compound	space group	functional	result
trigonal PbGeP$_{2}$	#156	PET-OMAD-S+D3(BJ) (machine-learned potential)	unit cell volume (Z = 1) 100.9 Å³
tetragonal ScTh$_{2}$O$_{2}$S$_{3}$	#139	r²SCAN+rVV10	unit cell volume 298.2 Å³; number of atoms in the cell 16
hexagonal YZnSi	#194	r²SCAN+rVV10	unit cell volume 116.2 Å³; number of formula units Z 2
orthorhombic GaOBr	#29	r²SCAN+rVV10	unit cell volume (12 atoms) 253.2 Å³; volume per atom 21.10 Å³
cubic Sr$_{2}$ScPO$_{6}$	#225	r2SCAN	unit cell volume (40 atoms) 443.3 Å³; volume per atom 11.08 Å³
monoclinic Ta$_{6}$W$_{3}$Ru	#11	r2SCAN	unit cell volume 335.4 Å³; number of formula units Z 2
PdPt3S4	Fmmm	PET-OMat-S (machine-learned potential)	unit cell volume 611.1 Å³; number of atoms in the cell 32
rhombohedral YCuO$_{3}$	#167	MS-B86bl	unit cell volume (hexagonal axes, Z = 6) 326.9 Å³